compound & symmetry & case & theory & result \\
\hline
Pd$_2$ZrSb & P6$_3$/mmc & keeping the ZrNi$_2$Sb lattice & HSE12 & density of states within about 0.2 eV of the Fermi level 0.357 states/eV per atom \\
LuLiTeS & P3m1 & - & r2SCAN+rVV10 & energy above hull 54 meV/atom; cohesive energy 4.68 eV/atom; density 5.63 g/cm³; formation energy with spin-orbit coupling -1.722 eV/atom \\
yavapaiite-type BaTiP$_2$O$_8$ & - & - & DFT (r2SCAN) & shear modulus 46 GPa; Young's modulus 113 GPa \\
FeSi$_2$ (iron disilicide) & Fm$\bar{3}$m & biaxially strained by +1% in the (111) plane & HSEsol & density of states within about 0.2 eV of the Fermi level 0.638 states/eV per atom; mean Fermi velocity 5.527 10⁵ m/s; energy relative to the unstrained cell 0.822 meV/atom; mean in-plane stress, positive in tension 1.351 GPa \\
CuCs$_3$F$_7$ & P4/mbm & - & DFT (r2SCAN) & states at the Fermi level per eV per atom of its element (Cu 3d) 1.48; states at the Fermi level per eV per atom of its element (F 2p) 0.59 \\
RbMnCl3 & P4/mbm & spins parallel & LDA+U & volume 24 Å³ per atom \\
TlYTe2 & R-3m & - & r2SCAN+rVV10 & bulk modulus 36 GPa \\
MgV3Ru4 & P4/mmm & - & DFT (r2SCAN) & interband ε2 (3 eV) 30; interband ε2 (5 eV) 11 \\